Na2LiInCl6 in R3 | PET-MAD-S 1.6 (machine-learned potential) | compression modulus: 16 GPa
Mn6NiRh5 in Immm | r2SCAN meta-GGA | resistivity × MFP, worst axis: 13.5 ×10⁻¹⁶ Ω m² | transport spin polarisation: 22 %
Ni6O7 in P-1, T = 600 K | r2SCAN+U | lattice thermal conductivity (k_L): 4.7 W m⁻¹ K⁻¹ | κ_L (isotopically pure): 4.8 W m⁻¹ K⁻¹ | polycrystalline lattice thermal conductivity (100 nm grain size): 3.8 W m⁻¹ K⁻¹ | thermal diffusivity of the lattice: 1.2 mm²/s | constant-volume heat capacity: 4.07 MJ/(m³ K) | heat-capacity-weighted phonon–phonon linewidth in per cent of frequency: 3.9
Sr5Ga2Sb in I4/mcm | r2SCAN meta-GGA | volume per atom: 35 A^3/atom
Bi2(SeO4)(TeO3)2 in C2/c | r2SCAN meta-GGA | high-frequency dielectric constant ε_∞: 4.28 | ε_0 − ε_∞: 12.8 | refractive index (RI): 2.07 | refractive index anisotropy (Δn): 0.157 | normal-incidence reflectance below the band gap: 0.121 | α_el: 29.1 Å³ per formula unit
CaNiF4 in C2/c | r2SCAN+U | hull distance: 73 meV atom⁻¹ | volumetric mass density: 3.96 g/cm^3
PtHgF6 in R-3 | r2SCAN meta-GGA | wavenumber of the lowest-lying optical phonon at the Brillouin zone centre (negative if imaginary): 99.23 cm-1 | orientationally averaged electronic relative permittivity ε_r,∞: 3.323 | direction-averaged n(0): 1.823 | double refraction (n_e − n_o): 0.072
YNiAl6 in P4/mmm | r2SCAN meta-GGA | nearest-neighbour bond length d(Ni–Al): 2.45 Å | minimum Al–Al interatomic distance: 2.48 Å | nearest-neighbour bond length d(Y–Al): 3.15 Å